Simulation summary

La8CoRh2Au (No. 10)
functional: r2SCAN
formation energy: -0.41 eV/atom

WNi (No. 123)
functional: r2SCAN
formation energy: 0.12 eV/atom

Bi2CdS4 (No. 12)
functional: optB88-vdW
formation energy: -0.50 eV/atom

LaYTe3 (No. 63)
functional: r2SCAN+rVV10
formation energy: -1.78 eV/atom

PdPtGe2 (No. 26)
functional: r2SCAN
formation energy: -0.45 eV/atom

LaO (No. 70)
functional: r2SCAN+rVV10
formation energy: -3.06 eV/atom

MgAl2S4 (No. 82)
functional: r2SCAN+rVV10
formation energy: -1.39 eV/atom

Mg5Rh6In (No. 71)
functional: r2SCAN
formation energy: -0.51 eV/atom

Ba3UZrS6 (No. 167)
functional: r2SCAN+rVV10
formation energy: -2.25 eV/atom

Ga2Te3 (No. 8)
functional: r2SCAN+rVV10
formation energy: -0.29 eV/atom
expt.: Ga2Te3 (F-43m): formation enthalpy -193 kJ/mol (298 K, calorimetry)

Sr2Pb2CuFeO6 (Pnc2)
functional: r2SCAN+U
formation energy: -1.94 eV/atom

Be2GaPN4 (No. 31)
functional: r2SCAN
formation energy: -1.04 eV/atom

Lu3Ni8Al (No. 194)
functional: r2SCAN
formation energy: -0.47 eV/atom

Pd2As2O7 (No. 15)
functional: r2SCAN
formation energy: -0.95 eV/atom

SrFeCoP2 (No. 119)
functional: r2SCAN
formation energy: -0.81 eV/atom

U4Co3Ni (No. 146)
functional: r2SCAN
formation energy: -0.14 eV/atom

NbNi3 (No. 166)
functional: PBEsol
formation energy: -0.29 eV/atom
expt.: NbNi3 (δ): formation enthalpy -130 kJ/mol

LuNiAl2 (No. 63)
functional: r2SCAN
formation energy: -0.68 eV/atom

Na3LaAs2 (No. 164)
functional: LDA
formation energy: -0.75 eV/atom

ScAuZn4 (No. 119)
functional: r2SCAN
formation energy: -0.28 eV/atom

Cs2SrPbF6 (No. 225)
functional: r2SCAN
formation energy: -3.18 eV/atom

Ba8InSn2 (No. 12)
functional: r2SCAN
formation energy: -0.51 eV/atom

RbAg2NbCl8 (P-1)
functional: r2SCAN+rVV10
formation energy: -1.35 eV/atom

SrLaAg2P2 (P-3m1)
functional: r2SCAN
formation energy: -0.91 eV/atom